First-principles data

orthorhombic BaCaSn in Pnma, #62, Ca 2p3/2 level; HSE; binding energy relative to the valence band maximum 345.18 eV
orthorhombic O12P3Zr2 in Pbcn, #60; r²SCAN; magnetization 0.045 T; spin polarisation P(E_F) -98 %
CaZn2In in Fm-3m; WC (remark: without LO-TO splitting); maximum zone-center phonon frequency (no LO-TO splitting) 207 cm-1
hexagonal AlNTi2 in P63/mmc, #194, uniaxial strain ε = -1% along [1-100]; r²SCAN; lowest zone-center optical phonon frequency (negative if imaginary) 108.4 cm-1
monoclinic AuF6Ti in C2/m, #12; r2SCAN+U+rVV10; V/N 13.6 A^3/atom
tetragonal CdHg2MgTe4 in P-42m, #111; HSE; V/N 34.9 A^3/atom
trigonal BaCl9Cs3Pb2 in P-3m1, #164; r2SCAN+rVV10; shortest Pb–Cl distance 2.80 Å; shortest Ba–Cl distance 2.98 Å; shortest Cs–Cl distance 3.64 Å
trigonal BaO2Se2SrZn2 in P3m1, #156, nitrogen incorporated on the oxygen sublattice, Wyckoff position 1c at (2/3, 1/3, 0.93); r2SCAN with HSE06 band edges; zero-phonon line for hole capture in charge state -1 1.83 eV; Franck–Condon relaxation energy on hole trapping by the -1 charge state 0.52 eV; average phonon energy for hole capture in charge state -1 31 meV; lower limit on the Huang–Rhys factor for hole capture by a center of charge -1 16.5; classical barrier for nonradiative hole capture in charge state -1 0.84 eV; peak photon energy emitted if hole capture by the -1 charge state is radiative 1.32 eV
orthorhombic CmSeCl in Pnma, #62; HSE; theoretical bandgap 2.21 eV
tetragonal Rh9Ta2Ti in P4/mmm, #123; r²SCAN; DOS at the Fermi level 0.52 per eV per atom
monoclinic O4VZr in C2/m, #12; HSE; theoretical bandgap 3.11 eV
triclinic C28H22Cl2CuN6O2S2 in P-1, #2; r2SCAN+rVV10 shifted to the HSE06 gap; absorption threshold for vertical transitions at α = 1 μm⁻¹ 3.51 eV; theoretical energy difference ΔE (absorption onset minus band gap) 0.19 eV; absorption threshold for vertical transitions at α = 10 μm⁻¹ 4.39 eV; optical absorption coefficient for vertical transitions at a wavelength of 589 nm 0.00 per μm; ideal solar conversion efficiency of a 0.5 micron thick PV cell without phonon-assisted absorption 1.1 %
orthorhombic Mo4TaW in Cmmm, #65, biaxial ε_∥ = -3%, (010) plane; HSE; lowest zone-center optical phonon frequency (negative if imaginary) 139.4 cm-1
orthorhombic Cs2O4S, nitrogen incorporated on the oxygen sublattice, Wyckoff site 4c, atomic coordinates 0.2, 0.25, 0.45; r2SCAN with HSE06 band edges; ZPL (e⁻ capture at q = 0) 3.77 eV; reorganisation energy λ for electron capture by a centre of charge 0 1.29 eV; mean phonon energy ħω for electron capture at q = 0 83 meV; classical activation energy for non-radiative electron capture by a centre of charge 0 1.19 eV; luminescence band maximum for radiative capture of an electron by the defect with charge 0 2.47 eV; emission linewidth at 300 K for electron capture by the 0 charge state 0.80 eV
hexagonal Co2W in P63/mmc, #194; r²SCAN; V/N 12.2 A^3/atom
orthorhombic NiZn2 in Cmcm, #63; r²SCAN; DOS at the Fermi level 0.29 per eV per atom